First-principles data

We ran PET-MAD-S 1.6 (machine-learned potential) on SrLaPd2P2 [P-3m1] (remark: without LO-TO splitting) and found that its top optical phonon is 239 cm-1.
We ran DFT (r2SCAN) on HfCaLi$_{2}$F$_{8}$ [I$\bar{4}$] (remark: without LO-TO splitting) and found that its top optical phonon is 532 cm-1.
We ran EAM (force field) on Al$_{2}$CuTi$_{3}$ [P4/mmm] (remark: without LO-TO splitting) and found that its top optical phonon is 287 cm-1.
We ran DFT (r2SCAN) on Cu$_{4}$Zr$_{6}$TiSc [I4mm] (+2.4% biaxial strain in the (001) plane, other dimensions held) (remark: without LO-TO splitting) and found that its top optical phonon is 230 cm-1.
When Ta4Nb3 [R-3m] is calculated with hybrid DFT (HSE06) (remark: without LO-TO splitting), the top optical phonon is 183 cm-1.
We ran r²SCAN+rVV10 on La$_{2}$Ba$_{2}$Se$_{5}$ [Cmce] (remark: without LO-TO splitting) and found that its top optical phonon is 188 cm-1.
We ran DFT (r2SCAN) on Zn$_{2}$Ge$_{3}$O$_{8}$ [P4$_{3}$32] (remark: without LO-TO splitting) and found that its top optical phonon is 774 cm-1.
When Ga5PBi2Sb2 [R3m] is calculated with MACE-MPA-0 (machine-learned potential) (remark: without LO-TO splitting), the top optical phonon is 326 cm-1.
We ran hybrid DFT (HSE06) on InZnSr$_{4}$ [P4/mmm] (+2.4% uniaxial strain along [001]) (remark: without LO-TO splitting) and found that its top optical phonon is 109 cm-1.
When Al$_{6}$ScBAs$_{8}$ [P3m1] is calculated with SevenNet-l3i5 (machine-learned potential) (remark: without LO-TO splitting), the top optical phonon is 599 cm-1.
When GaAuS$_{2}$ [I$\bar{4}$2d] is calculated with PET-MAD-S 1.6+D3(BJ) (machine-learned potential) (remark: without LO-TO splitting), the top optical phonon is 363 cm-1.
We ran PET-OMAD-S (machine-learned potential) on ZrLaSi [P4/nmm] (remark: without LO-TO splitting) and found that its top optical phonon is 273 cm-1.